[r2SCAN+rVV10] TeO2 (P212121, orthorhombic): volume of the conventional unit cell = 174.4 Å³, number of atoms in the cell = 12
[PBE] LiAu2P2 (I4/mmm, tetragonal): volume of the conventional unit cell = 185.1 Å³, number of formula units Z = 2, volume per atom = 18.51 Å³
[SOGGA] PdCu2Sn2 (P-6m2): volume of the conventional unit cell (Z = 1) = 87.31 Å³, volume per atom = 17.46 Å³
[LDA] TaAl5 (R32, rhombohedral): volume of the conventional unit cell (hexagonal axes) = 282.6 Å³, number of formula units Z = 3
[HSE06] Ca7BeNb8F48 (P1, triclinic): volume of the conventional unit cell (64 atoms) = 1210 Å³
[PET-MAD-S 1.6 (machine-learned potential)] SrAgIn2 (R-3m, rhombohedral): volume of the conventional unit cell (hexagonal axes) = 338.1 Å³, number of atoms in the cell = 12
[PBE] Ca2Ni4Ag3 (Cmcm, orthorhombic): volume of the conventional unit cell (Z = 4) = 642.6 Å³, volume per atom = 17.85 Å³
[r2SCANh] Ni3S4 (Fd-3m): volume of the conventional unit cell = 870.8 Å³, number of atoms in the cell = 56
[r2SCAN+U] MnFeSiO4 (Cmc21, orthorhombic): volume of the conventional unit cell (Z = 8) = 600.9 Å³
[PBEsol] HfMo2N (Cmmm): volume of the conventional unit cell = 113.8 Å³, number of atoms in the cell = 8
[rVV10] ZnO: volume of the conventional unit cell = 49.72 Å³, number of formula units Z = 2
[r2SCAN] Ag7Zn2Sn2 (Cm): volume of the conventional unit cell (22 atoms) = 403.3 Å³, volume per atom = 18.33 Å³